Simulation summary

Calculations on C16H10CdCl2N10S2 (P-1) with r2SCAN+rVV10 yield an electron mass (at 6° from b) of 1.8 m_e and an electron mass (at 5° from a) of 6.7 m_e.

With r2SCAN+rVV10, we obtain for Cl1 I1 Rb2 (R-3m) an electron mass (in the ab plane) of 0.41 m_e and an electron mass (along c) of 0.37 m_e.